{"formula": "CoTiW2S6", "sg": "#193", "xc": "r2SCAN+rVV10", "unit cell volume (20 atoms) [Å³]": 325.6, "volume per atom [Å³]": 16.28}
{"formula": "PrB6", "sg": "Pm-3m", "xc": "SCAN", "unit cell volume (Z = 1) [Å³]": 70.42, "volume per atom [Å³]": 10.06}
{"formula": "ZrGa15Bi8P8", "sg": "#5", "xc": "r2SCAN+rVV10", "unit cell volume [Å³]": 1622, "number of formula units Z": 2, "volume per atom [Å³]": 25.35}
{"formula": "Ag3BiTe4", "sg": "#12", "xc": "PBEsol", "unit cell volume [Å³]": 421.7, "number of formula units Z": 2}
{"formula": "Sn2(BF4)F3", "sg": "#9", "xc": "r2SCAN+rVV10", "unit cell volume (40 atoms) [Å³]": 580.0, "volume per atom [Å³]": 14.50}
{"formula": "Bi2AsS", "sg": "#166", "xc": "r2SCAN", "unit cell volume (hexagonal axes, Z = 3) [Å³]": 314.7}
{"formula": "chalcopyrite AISe", "xc": "r2SCAN", "unit cell volume (16 atoms) [Å³]": 449.3}
{"formula": "MnAu5", "sg": "#65", "xc": "PBEsol", "unit cell volume (12 atoms) [Å³]": 198.8, "volume per atom [Å³]": 16.57}